DFT results

According to DFT-r2SCAN, B19 WIr (remark: without LO-TO splitting) has an ω_max(Γ) of 185 cm^-1.
At the PET-OMAD-S (machine-learned potential) level, trigonal intermetallic Sc3Ag2Al (space group #164) (remark: without LO-TO splitting) shows an ω_max(Γ) of 292 cm^-1.
At the SevenNet-0 (machine-learned potential) level, rhombohedral ordered GaP0.6Sb0.4 (space group #160) (ε = +1.6% along [11-20], all other strain components zero) (remark: without LO-TO splitting) shows an ω_max(Γ) of 335 cm^-1.
At the PET-OMat-S (machine-learned potential) level, monoclinic Sn2As2Te5 (space group #8) (with the lattice vectors of Sn2Sb2Te5) (remark: without LO-TO splitting) shows an ω_max(Γ) of 161 cm^-1.